First-principles data

r2SCAN with HSE06 band edges gives the H_i defect in Ca3Ge2P4 (space group P21/c) (Δμ at the growth limit of lowest defect ΔHf) a defect formation energy at mid-gap of 1.13 eV.

DFT-r2SCAN predicts that LaPd4CuIn2 (space group R-3m) has an absorptive part of the interband relative permittivity at 3 eV of 8.6 and an absorptive part of the interband relative permittivity at 5 eV of 5.3.

r2SCAN+SOC gives VCrNiPt (space group Pmmm) an anisotropy constant K of 6.78 MJ/m³, an E_MAE of 1.1 meV per magnetic atom, a μ₀H_a of 52 T, a κ (magnetic hardness) of 8.98, a theoretical maximum energy product of 21 kJ/m³ and a spin magnetisation of 0.33 T.

DFT-PBEsol gives CrMoRu6 (space group P-6m2) a cell volume per atom of 13 Å³/atom.

DFT-r2SCAN predicts that TiTe (space group P63/mmc) has an E_form of -0.8 eV per atom.

DFT-PBEsol gives CsNbCl6 (space group R-3) an E_form of -1.6 eV per atom.

DFT-r2SCAN predicts that Ti8AlBi2 (space group C2/m) has a 6p-projected electron count per Bi site in the occupied bands of 3.8 and an occupied Bi 6p band centre relative to EF of -3.55 eV.

r2SCAN shifted to the HSE06 gap gives KCa2(HPO4)(H2PO4)3·2H2O (space group P1) a threshold energy for direct absorption of 1 per micrometer of 8.18 eV, a calculated energy difference ΔE (absorption onset minus band gap) of 0.96 eV, a threshold energy for direct absorption of 10 per micrometer of 9.01 eV, an absorption coefficient at 589 nm from direct transitions of 0.00 per μm and a limiting efficiency of a 0.5-micrometre-thick solar cell based on the direct absorption spectrum of 0.0 %.